Calculated properties

formula & space group & functional & remark & result \\
\hline
2H-InAs & - & GGA-PBEsol & - & conventional cell volume 112.2 Å³; number of atoms in the cell 4 \\
IrCo$_5$Ni & Cmmm & r2SCAN meta-GGA & doubtful & unit cell volume 318.1 Å³; number of formula units Z 4 \\
V$_4$Fe$_5$CoAl$_2$ & I4/mmm & MACE-MPA-0 (machine-learned potential) & - & cell volume (24 atoms) 285.9 Å³ \\
Rb$_2$Sb$_2$Al$_2$O$_7$ & P$\bar{3}$m1 & r2SCAN meta-GGA & - & unit cell volume (13 atoms) 235.1 Å³ \\